Calculated properties

Compound & Space group & Functional & Result \\
\hline
Li15AgS8 & F-43m, cubic & r2SCAN+rVV10 & cell volume V (96 atoms) 1490 Å³ \\
ScTaP2 & P4/mmm, tetragonal & r²SCAN & unit cell volume (4 atoms) 68.02 Å³ \\
Ti3W15In2 & P4/mmm, tetragonal & r²SCAN & volume of the conventional unit cell 329.6 Å³; number of atoms in the cell 20 \\
SnGeO4 & P2/c, monoclinic & PET-OMAD-S (machine-learned potential) & cell volume V 126.2 Å³; number of formula units Z 2 \\
BaSrIr & P21/m & vdW-DF-cx & unit cell volume 232.0 Å³; number of atoms in the cell 6 \\
LiTaO3 & R-3c, rhombohedral & r2SCANh & cell volume (hexagonal axes) 316.9 Å³; number of atoms in the cell 30 \\
KSnSb & P63mc, hexagonal & r²SCAN & unit cell volume 220.9 Å³; number of formula units Z 2 \\
GaAlO3 & R32, rhombohedral & PBE+SOC & volume of the conventional unit cell (hexagonal axes) 282.1 Å³; number of atoms in the cell 30 \\